DFT results

Within r2SCAN meta-GGA, intermetallic YAu6Zn6 in Immm is found to have a width of the hyperbolic frequency range of 0.00 eV and an average imaginary part of the interband relative permittivity (800–2500 nm) of 66.
Within r2SCAN meta-GGA, ZrNi6In in P4/mmm is found to have a width of the hyperbolic frequency range of 0.00 eV and an average imaginary part of the interband relative permittivity (800–2500 nm) of 47.
intermetallic La5Ga5Al2 in C2/m was studied in r2SCAN meta-GGA, where its width of the hyperbolic frequency range equals 0.00 eV and its average imaginary part of the interband relative permittivity (800–2500 nm) equals 33.
Within r2SCAN meta-GGA, the magnesium nickel boride Mg3Ni7B2 in R-3m is found to have a width of the hyperbolic frequency range of 0.00 eV and an average imaginary part of the interband relative permittivity (800–2500 nm) of 53.
Within r2SCAN meta-GGA, intermetallic CaMgAg2Ga2 in P-3m1 is found to have a width of the hyperbolic frequency range of 0.00 eV and an average imaginary part of the interband relative permittivity (800–2500 nm) of 29.
Within r2SCAN meta-GGA, the scandium gold antimonide Sc5Au2Sb in I4/mcm is found to have a width of the hyperbolic frequency range of 0.00 eV and an average imaginary part of the interband relative permittivity (800–2500 nm) of 35.
intermetallic Sr2Cu2Al in C2/c was studied in r2SCAN meta-GGA, where its width of the hyperbolic frequency range equals 0.00 eV and its average imaginary part of the interband relative permittivity (800–2500 nm) equals 37.
intermetallic Ba2Au2Zn3 in C2/m was studied in r2SCAN meta-GGA, where its width of the hyperbolic frequency range equals 0.00 eV and its average imaginary part of the interband relative permittivity (800–2500 nm) equals 36.